Calculated properties

Calculations on K<sub>3</sub>Ba<sub>4</sub>Sb<sub>3</sub>O [Cmcm, no. 63] with r²SCAN yield a unit-cell volume (44 atoms) of 1689 Å³.
With r²SCAN, we obtain for DyZn<sub>2</sub> [Imma, no. 74] a unit-cell volume of 234.0 Å³, a number of atoms in the cell of 12 and a volume per atom of 19.50 Å³.
Calculations on W<sub>2</sub>CrMo<sub>3</sub> [Amm2, no. 38] with GGA-PBEsol yield a unit-cell volume of 177.8 Å³ and a number of formula units Z of 2.
With LDA, we obtain for HfTiC<sub>2</sub> [P4/mmm, no. 123] a unit-cell volume of 43.80 Å³, a number of formula units Z of 1 and a volume per atom of 10.95 Å³.